Computed values

r²SCAN + spin-orbit coupling gives electrons in Ge4As2Te7 (space group R-3m) (remark: The undoped crystal's own electrons and holes change the coefficient by 10 μV/K or more up to 10¹⁹ per cm³ at 300 K, up to 10²⁰ at 600 K and up to 10²⁰ at 900 K, and the second set's often at heavier doping and lower temperature too. Those values, of which some even have their sign reversed, hang on the gap, and on giving electrons and holes the same relaxation time. r2SCAN can close a real gap) a thermopower S with 1e+20 carriers/cm³ at 900 K of -102 uV/K.
r²SCAN + spin-orbit coupling gives holes in TiP2 (space group Pnma) (remark: The undoped crystal's own electrons and holes change the coefficient by 10 μV/K or more up to 10²¹ per cm³ at 300 K, up to 10²¹ at 600 K and up to 10²¹ at 900 K, and the second set's often at heavier doping and lower temperature too. Those values, of which some even have their sign reversed, hang on the overlap, and on giving electrons and holes the same relaxation time. r2SCAN can close a real gap) a thermopower S with 1e+18 carriers/cm³ at 900 K of -26 uV/K, a thermopower S with 1e+19 carriers/cm³ at 900 K of -26 uV/K and a thermopower S with 1e+20 carriers/cm³ at 900 K of -25 uV/K.
r²SCAN + spin-orbit coupling gives hole carriers in SiNF (space group Pmn2$_{1}$, No. 31) a thermopower S with 1e+18 carriers/cm³ at 900 K of 759 uV/K, a thermopower S with 1e+19 carriers/cm³ at 900 K of 561 uV/K, a thermopower S with 1e+20 carriers/cm³ at 900 K of 364 uV/K and a thermopower S with 1e+21 carriers/cm³ at 900 K of 180 uV/K.
r²SCAN + spin-orbit coupling gives hole carriers in NH$_{4}$BPO$_{4}$F (space group P2$_{1}$3, No. 198) (remark: The holes are so heavy that they may hop rather than move in bands, which the calculation assumes) a thermopower S with 1e+18 carriers/cm³ at 900 K of 866 uV/K, a thermopower S with 1e+19 carriers/cm³ at 900 K of 667 uV/K, a thermopower S with 1e+20 carriers/cm³ at 900 K of 469 uV/K and a thermopower S with 1e+21 carriers/cm³ at 900 K of 269 uV/K.
r²SCAN + spin-orbit coupling predicts that hole carriers in SnIn$_{2}$ZnSb$_{4}$ (space group I-42m, No. 121) (remark: The undoped crystal's own electrons and holes change the coefficient by 10 μV/K or more up to 10¹⁹ per cm³ at 300 K, up to 10¹⁹ at 600 K and up to 10²⁰ at 900 K, and the second set's often at heavier doping and lower temperature too. Those values, of which some even have their sign reversed, hang on the gap, and on giving electrons and holes the same relaxation time. r2SCAN usually makes a gap too narrow. HSE06 gives these bands a gap of 0.22 eV) has a thermopower S with 1e+18 carriers/cm³ at 900 K of -80 uV/K, a thermopower S with 1e+19 carriers/cm³ at 900 K of -2 uV/K and a thermopower S with 1e+20 carriers/cm³ at 900 K of 164 uV/K.
r²SCAN + spin-orbit coupling gives electrons in Sr2In2O5 (space group C2/m) a thermopower S with 1e+18 carriers/cm³ at 900 K of -482 uV/K, a thermopower S with 1e+19 carriers/cm³ at 900 K of -287 uV/K and a thermopower S with 1e+20 carriers/cm³ at 900 K of -118 uV/K.
r²SCAN + spin-orbit coupling predicts that holes in half-Heusler TiNiSn (space group F-43m) (remark: The undoped crystal's own electrons and holes change the coefficient by 10 μV/K or more up to 10¹⁹ per cm³ at 600 K and up to 10²⁰ at 900 K, and the second set's often at heavier doping and lower temperature too. Those values, of which some even have their sign reversed, hang on the gap, and on giving electrons and holes the same relaxation time. HSE06 gives these bands a gap of 0.60 eV) has a thermopower S with 1e+18 carriers/cm³ at 900 K of -48 uV/K, a thermopower S with 1e+19 carriers/cm³ at 900 K of 40 uV/K, a thermopower S with 1e+20 carriers/cm³ at 900 K of 346 uV/K and a thermopower S with 1e+21 carriers/cm³ at 900 K of 213 uV/K.
r²SCAN + spin-orbit coupling predicts that hole carriers in brownmillerite-type C2A has a thermopower S with 1e+18 carriers/cm³ at 900 K of 701 uV/K, a thermopower S with 1e+19 carriers/cm³ at 900 K of 502 uV/K, a thermopower S with 1e+20 carriers/cm³ at 900 K of 305 uV/K and a thermopower S with 1e+21 carriers/cm³ at 900 K of 121 uV/K.